Simulation summary

DFT-LDA run on Pb₆S₅ (space group C2/m), (110) surface plane, film 17.6 angstroms in thickness (remark: doubtful: it includes the strain energy of another functional's geometry) finished: surface energy = 0.4 J/m²
r²SCAN run on xenotime YPO4 (space group I41/amd), (110) surface, ending in 2 O over YP finished: surface energy = 1.1 J/m²
r²SCAN run on NiRhAs (space group P4/nmm), (001) surface plane, Rh-terminated, with As beneath finished: surface energy = 1.6 J/m²
r2SCAN+rVV10 run on RbInSb₄ (space group C2), (001) surface plane finished: surface energy = 0.3 J/m²